First-principles data

Compound, Symmetry, Case, Method, Result
VMn2Ge, Fm-3m, "double counting: fixed, kelvin: 600", "r2SCAN+DMFT at 600 K with a fixed double counting, paramagnetic", "paramagnetic DMFT band gap 0.0 eV; DMFT long-time local moment along one axis in the paramagnetic state, maximum over sites 0.69 μ_B; maximum root-mean-square z component of the instantaneous local moment in DMFT 2.12 μ_B"
Zn16NiY2, R3m, -, "r2SCAN+DMFT at 600 K with a fixed double counting, paramagnetic", "paramagnetic DMFT band gap 0.0 eV; m*/m_DFT from DMFT 1.04; coefficient of the T-linear electronic heat capacity per formula unit in DMFT 15.1 mJ/(mol K²); maximum root-mean-square z component of the instantaneous local moment in DMFT 0.89 μ_B; DMFT long-time local moment along one axis in the paramagnetic state, maximum over sites 0.05 μ_B"
Co6CuP4, P-6m2, -, "PBEsol+DMFT at 600 K with a fixed double counting, paramagnetic", "paramagnetic DMFT band gap 0.0 eV; m*/m_DFT from DMFT 1.40; coefficient of the T-linear electronic heat capacity per formula unit in DMFT 17.4 mJ/(mol K²); maximum root-mean-square z component of the instantaneous local moment in DMFT 1.36 μ_B; DMFT long-time local moment along one axis in the paramagnetic state, maximum over sites 0.20 μ_B"
MnTiSi, Pnma, "j: 0.7, double counting: fixed, bands: pbesol, kelvin: 600", "PBEsol+DMFT at 600 K with J = 0.7 eV and a fixed double counting, paramagnetic", "paramagnetic DMFT band gap 0.0 eV; m*/m_DFT from DMFT 3.01; coefficient of the T-linear electronic heat capacity per formula unit in DMFT 33.9 mJ/(mol K²); DMFT long-time local moment along one axis in the paramagnetic state, maximum over sites 1.50 μ_B; maximum root-mean-square z component of the instantaneous local moment in DMFT 2.39 μ_B"